DFT results

Ba₂Pd₆AgSb in C2/m | DFT (r2SCAN) | antimony 5s occupation number per atom: 1.6 | centre of gravity of the occupied Sb 5s states with respect to the Fermi energy: -10.15 eV | antimony 5p occupation number per atom: 3.5 | centre of gravity of the occupied Sb 5p states with respect to the Fermi energy: -3.67 eV
Ti₂Ta₄Si₃C₃ in C2/c | DFT (r2SCAN) | carbon 2p occupation number per atom: 3.3 | centre of gravity of the occupied C 2p states with respect to the Fermi energy: -4.73 eV